[r²SCAN] La2Ni4CuGe3 [P-4m2]: magnetic moment = 0.00 μB per formula unit
[r²SCAN] Cr2Be3B [P63/mmc, hexagonal]: magnetic moment = 0.00 μB/formula unit
[r²SCAN] Hf4Mn3Ru [P4/mmm, tetragonal]: magnetic moment per formula unit = 2.75 μB
[GGA-PBEsol] Mn2InN [P63/mmc]: magnetic moment per formula unit = 0.00 μB
[r2SCANh] AsO2 [Pnma]: magnetic moment = 0.00 μB per formula unit
[r2SCAN+rVV10] HgB2S2 [P-3m1, trigonal]: magnetic moment per formula unit = 0.00 μB
[r2SCAN+SOC] GdCuO3 [R-3c, rhombohedral] (remark: doubtful; other calculations of this phase find no net moment): net magnetic moment = 6.98 μB/formula unit
[HSE06+D3] MoSeS [R3m, rhombohedral]: magnetic moment per formula unit = 0.00 μB
[GGA-PBE] LaTiO2N [Pnma, orthorhombic]: total magnetic moment = 0.00 μB per formula unit
[GGA-PBE] Li3U2Sb3 [P63/mcm, hexagonal]: magnetic moment = 5.4 μB per formula unit
[r2SCAN+U] WMoO6 [Pca21, orthorhombic]: magnetic moment = 0.00 μB per formula unit
[r²SCAN] Hf2SiTe2 [R-3m, rhombohedral]: magnetic moment per formula unit = 0.00 μB